Computed values

Calculations on a 2D form of romarchite (tin monoxide) (1 layer) with LDA yield a cleavage energy of 0.59 J/m2.
Calculations on a 2D form of rhombohedral NiCaPI in R3m (2 layers) with LDA (remark: doubtful) yield a cleavage energy of 0.18 J/m2.
Calculations on a 2D form of rhombohedral calcium chloride in R-3m (3 layers) with rev-vdW-DF2 yield a cleavage energy of 0.18 J/m2.
With PET-OMAD-S+D3(BJ) (machine-learned potential), we obtain for a 2D form of monoclinic Ga3Te2Se in C2/m (1 layer) a cleavage energy of 0.48 J/m2.
With LDA, we obtain for a 2D form of trigonal WSSe in P-3m1 (4 layers) a cleavage energy of 0.21 J/m2.
Calculations on a sheet of MoSSe in P-3m1 (3 layers) with PBE+D3(BJ) yield a cleavage energy of 0.57 J/m2.
With LDA, we obtain for a 2D form of monoclinic SnGeS2Se2 in Pm (2 layers) a cleavage energy of 0.25 J/m2.
With LDA, we obtain for a 2D form of orthorhombic In2O2ClBr in Pmm2 (2 layers) a cleavage energy of 0.24 J/m2.
Calculations on a 2D form of tetragonal lead(II) oxide in P4/nmm (1 layer) with rVV10 yield a cleavage energy of 0.44 J/m2.
Calculations on a 2D form of 1T-hafnium disulfide (1 layer) with PET-OMAD-S+D3(BJ) (machine-learned potential) yield a cleavage energy of 0.65 J/m2.
Calculations on a 2D form of monoclinic ZnCdCl2Br2 in Cm (2 layers) with PET-OMAD-S+D3(BJ) (machine-learned potential) yield a cleavage energy of 0.32 J/m2.
Calculations on a 2D form of 1T-platinum diselenide (1 layer) with rev-vdW-DF2 yield a cleavage energy of 0.43 J/m2.
With SevenNet-0+D3(BJ) (machine-learned potential), we obtain for a 2D form of γ-indium monoselenide (2 layers) a cleavage energy of 0.29 J/m2.
With LDA, we obtain for a 2D form of monoclinic SnTaSe4 in P2/m (1 layer) a cleavage energy of 0.35 J/m2.
With PET-MAD-S 1.6+D3(BJ) (machine-learned potential), we obtain for a 2D form of tetradymite-type Sb2SeTe2 in R-3m (2 layers) a cleavage energy of 0.35 J/m2.
Calculations on a 2D form of rhombohedral cadmium chloride in R-3m (5 layers) with PBE+D3(BJ) yield a cleavage energy of 0.20 J/m2.
Calculations on a 2D form of orthorhombic carbon in Fmmm (1 layer) with rev-vdW-DF2 yield a cleavage energy of 0.37 J/m2.
Calculations on a sheet of As in Cmce (2 layers) with PBE+D3(BJ) yield a cleavage energy of 0.67 J/m2.
With PBE+D3(BJ), we obtain for a sheet of NbSSe in P-3m1 (1 layer) a cleavage energy of 0.54 J/m2.
With rVV10, we obtain for a 2D form of monoclinic PtSn2S3Se3 in Cm (2 layers) a cleavage energy of 0.42 J/m2.
Calculations on a 2D form of monoclinic SnTiSe4 in P2/m (2 layers) with PBE+D3(BJ) yield a cleavage energy of 0.44 J/m2.
Calculations on a 2D form of 2H-tantalum disulfide (1 layer) with rev-vdW-DF2 yield a cleavage energy of 0.43 J/m2.
With PBE+D3(BJ), we obtain for a 2D form of monoclinic WTaS3Se in C2/m (1 layer) a cleavage energy of 0.56 J/m2.
Calculations on a 2D form of brucite MgH2O2 (3 layers) with LDA yield a cleavage energy of 0.70 J/m2.